Simulation summary

LaMg7Cu5 in Imm2, #44 / r²SCAN / resistivity times mean free path along worst axis 18.9 ×10⁻¹⁶ Ω m²
ScRhAu in P63/mmc, #194 / r²SCAN / resistivity times mean free path along worst axis 13.4 ×10⁻¹⁶ Ω m²
Au10Ga2Bi in P-1, #2 / r²SCAN / resistivity times mean free path along worst axis 19.0 ×10⁻¹⁶ Ω m²
CuZnAl in Pnma, #62 / r²SCAN / resistivity times mean free path along worst axis 12.8 ×10⁻¹⁶ Ω m²